Computed values

Cu2TeI4 in I4/m by r2SCAN+rVV10 => distance to the convex hull 57 meV/atom, crystal binding energy relative to isolated atoms 2.49 eV atom⁻¹, volumetric mass density 5.67 g/cm^3, formation energy with SOC -0.114 eV atom⁻¹
Sr2AlOsO6 in Fm-3m by DFT-r2SCAN => distance to the convex hull 0.0 meV/atom, crystal binding energy relative to isolated atoms 5.86 eV atom⁻¹, volumetric mass density 7.06 g/cm^3, formation energy with SOC -2.628 eV atom⁻¹
MnCmGe2O7 in Cmme by r2SCAN+U => distance to the convex hull 3 meV/atom, volumetric mass density 7.17 g/cm^3, net magnetisation 0.00 μB per formula unit, formation energy with SOC -2.367 eV atom⁻¹
TlNbF6 in Fm-3m by DFT-r2SCAN => distance to the convex hull 32 meV/atom, crystal binding energy relative to isolated atoms 4.79 eV atom⁻¹, volumetric mass density 3.26 g/cm^3, formation energy with SOC -3.042 eV atom⁻¹
Cu5CrCl12 in C2/m by r2SCAN+U+rVV10 => distance to the convex hull 15 meV/atom, volumetric mass density 3.53 g/cm^3
Hg2Cr2O8·H2O in C2/c by r2SCAN+rVV10 => distance to the convex hull 1 meV/atom, crystal binding energy relative to isolated atoms 3.92 eV atom⁻¹, volumetric mass density 5.74 g/cm^3, formation energy with SOC -1.293 eV atom⁻¹ [expt.: HgCrO4(H2O)0.5 (alloy, monoclinic, C2/c): density 5.51 g/cm³]
CaMg14FeO16 in P4/mmm by r2SCAN+U => distance to the convex hull 43 meV/atom, volumetric mass density 3.71 g/cm^3
K2FeNp3O12 in P-1 by r2SCAN+U => distance to the convex hull 83 meV/atom, volumetric mass density 5.45 g/cm^3
Nd3BeCrS7 in P63 by DFT-r2SCAN (remark: 4f levels left out) => distance to the convex hull 32 meV/atom, volumetric mass density 4.64 g/cm^3, total moment (4f moments not included) 0.00 μB per formula unit
K2Cu2PaTe4 in C2/m by r2SCAN+rVV10 => distance to the convex hull 3 meV/atom, crystal binding energy relative to isolated atoms 3.88 eV atom⁻¹, volumetric mass density 5.82 g/cm^3, formation energy with SOC -0.877 eV atom⁻¹
SrPb(CN2)Cl2 in Cm by DFT-r2SCAN => distance to the convex hull 6 meV/atom, crystal binding energy relative to isolated atoms 4.71 eV atom⁻¹, volumetric mass density 4.50 g/cm^3, formation energy with SOC -1.177 eV atom⁻¹
Ba3LaYS6 in R-3c by r2SCAN+rVV10 => distance to the convex hull 0.0 meV/atom, crystal binding energy relative to isolated atoms 5.57 eV atom⁻¹, volumetric mass density 4.43 g/cm^3
Rb(H2)(SeH) in Pmc2_1 by r2SCAN+rVV10 => distance to the convex hull 42 meV/atom, crystal binding energy relative to isolated atoms 2.57 eV atom⁻¹, volumetric mass density 2.57 g/cm^3
Cr2C in R-3m by DFT-r2SCAN => distance to the convex hull 71 meV/atom, crystal binding energy relative to isolated atoms 4.80 eV atom⁻¹, volumetric mass density 5.87 g/cm^3
K2La(NO3)5·2H2O in Fdd2 by DFT-r2SCAN => distance to the convex hull 0.0 meV/atom, crystal binding energy relative to isolated atoms 4.08 eV atom⁻¹, volumetric mass density 2.52 g/cm^3
Rb2CeInBr6 in P2_1/c by r2SCAN+U => distance to the convex hull 31 meV/atom, volumetric mass density 3.80 g/cm^3